According to RPBE, D8₈ Mn5Si3 has a cell volume V (Z = 2) of 203.5 Å³.
At the GGA-PBEsol level, coesite (SiO2) shows a volume of the conventional unit cell of 556.3 Å³, a number of atoms in the cell of 48 and a volume per atom of 11.59 Å³.
According to r²SCAN, ZrAgZn2 (Cmcm) has a unit cell volume of 272.2 Å³, a number of atoms in the cell of 16 and a volume per atom of 17.01 Å³.
According to GGA-PBEsol, RbNbS3 (rubidium niobium sulfide) (Amm2, No. 38) has a volume of the conventional unit cell (10 atoms) of 234.9 Å³.
At the MACE-MPA-0+D3(BJ) (machine-learned potential) level, AgSbS2 (Pnma, No. 62) shows a volume of the unit cell (Z = 4) of 369.9 Å³.
According to r2SCAN+rVV10, Rb2LiCuTe2 (P-4m2) has a unit cell volume of 178.7 Å³ and a number of formula units Z of 1.
At the r²SCAN level, Ag3ReO5 (silver rhenium oxide) (R-3, No. 148) shows a conventional cell volume (hexagonal axes) of 916.9 Å³, a number of formula units Z of 6 and a volume per atom of 16.98 Å³.
At the r²SCAN level, CaHfRu6B4 (calcium hafnium ruthenium boride) (Pmmm, No. 47) shows a volume of the conventional unit cell of 153.8 Å³ and a number of atoms in the cell of 12.